[RPBE] (010)-oriented USn₂ surface (space group Cmmm): energy of hydrogen adsorption with the revised Perdew–Burke–Ernzerhof (RPBE) functional = 0.10 eV
[RPBE] NdNiGa₄ (space group Cmcm) (remark: −0.30 eV on another face): energy of hydrogen adsorption with the revised Perdew–Burke–Ernzerhof (RPBE) functional = -0.09 eV
[RPBE] (010)-oriented Hf₂BN surface (space group Cmcm): energy of hydrogen adsorption with the revised Perdew–Burke–Ernzerhof (RPBE) functional = -0.708 eV
[RPBE] (010)-oriented Ag₂CdGeTeS₃ surface (space group Cm) (remark: relaxed again to a volume 10% larger than its try's): energy of hydrogen adsorption with the revised Perdew–Burke–Ernzerhof (RPBE) functional = 0.45 eV